We ran PET-OMat-S (machine-learned potential) on AgPt₃ [Cmmm] and found that its volume of the conventional unit cell (Z = 2) is 127.5 Å³.

When Be₂Cd₃STe₄ [Cm] is calculated with PET-OMAD-S (machine-learned potential), the volume of the conventional unit cell is 536.8 Å³ and the number of formula units Z is 2.